Calculated properties

We ran DFT (PBE) on Se3 Te1 Zn4 (P-43m) and found that its unit-cell volume is 200.6 Å³ and its number of formula units Z is 1.

We ran DFT (PBEsol) on Co2 P1 (Fm-3m) and found that its unit-cell volume is 132.9 Å³ and its number of formula units Z is 4.

When La2 Na1 O6 Sb1 (P21/c) is calculated with r2SCAN meta-GGA, the unit-cell volume (Z = 2) is 277.2 Å³.

When Mo1 N6 W5 (P3m1) is calculated with PET-OMat-S (machine-learned potential), the unit-cell volume is 143.0 Å³ and the number of atoms in the cell is 12.

When Ba1 Li2 Se4 Sn1 (I-4) is calculated with DFT (PBE), the unit-cell volume is 476.3 Å³ and the number of atoms in the cell is 16.

When TaNb2Au (P42/mmc) is calculated with r2SCAN meta-GGA, the unit-cell volume is 141.9 Å³ and the number of atoms in the cell is 8.

We ran r2SCAN meta-GGA on MnNi2 (I41/amd) and found that its unit-cell volume (24 atoms) is 275.8 Å³.

When Nb4W2PtCu (R-3m) is calculated with HSE06 hybrid DFT, the unit-cell volume (hexagonal axes, 24 atoms) is 392.8 Å³ and the volume per atom is 16.37 Å³.

We ran SevenNet-0 (machine-learned potential) on La2MnIr3As4 (P-4m2) and found that its unit-cell volume (Z = 1) is 192.0 Å³.

We ran r²SCAN+rVV10 on Fr2 Se3 V1 (Cmcm) and found that its unit-cell volume (Z = 4) is 836.4 Å³.

When Cu1 Ni1 Y1 (P-6m2) is calculated with r2SCAN meta-GGA, the unit-cell volume (3 atoms) is 52.74 Å³.

We ran DFT (PBEsol) on Bi2 S4 Sb1 (Imma) and found that its unit-cell volume (28 atoms) is 723.3 Å³.